Computed values

1. MoNiAs in Pnma: DFT-r2SCAN ⟨V_Bader⟩(Mo) 14.4 Å3, ⟨V_Bader⟩(Ni) 10.9 Å3, ⟨V_Bader⟩(As) 15.1 Å3
2. PbY₂I₂ in P3̄m1: r²SCAN+rVV10 ⟨V_Bader⟩(Pb) 43.8 Å3, ⟨V_Bader⟩(Y) 17.2 Å3, ⟨V_Bader⟩(I) 49.4 Å3
3. MgInSn₄ in P2₁/c: DFT-r2SCAN ⟨V_Bader⟩(Mg) 8.9 Å3, ⟨V_Bader⟩(In) 28.2 Å3, ⟨V_Bader⟩(Sn) 30.5 Å3
4. Sr₂Cu₄Al₅ in Fmmm: DFT-r2SCAN ⟨V_Bader⟩(Sr) 18.9 Å3, ⟨V_Bader⟩(Cu) 24.0 Å3, ⟨V_Bader⟩(Al) 15.1 Å3
5. Sn₂MoF₈ in P1̄: r²SCAN+U+rVV10 ⟨V_Bader⟩(Sn) 21.2 Å3, ⟨V_Bader⟩(Mo) 10.5 Å3, ⟨V_Bader⟩(F) 14.2 Å3
6. Ir₂CuInB in P4/mmm: DFT-r2SCAN ⟨V_Bader⟩(Ir) 18.4 Å3, ⟨V_Bader⟩(Cu) 11.1 Å3, ⟨V_Bader⟩(In) 14.8 Å3, ⟨V_Bader⟩(B) 6.3 Å3
7. SrMg3Pt in P21/m: DFT-r2SCAN ⟨V_Bader⟩(Sr) 20.5 Å3, ⟨V_Bader⟩(Mg) 18.6 Å3, ⟨V_Bader⟩(Pt) 47.2 Å3
8. Hf₄NbC₅ in I4/m: DFT-r2SCAN ⟨V_Bader⟩(Hf) 10.9 Å3, ⟨V_Bader⟩(Nb) 11.3 Å3, ⟨V_Bader⟩(C) 13.4 Å3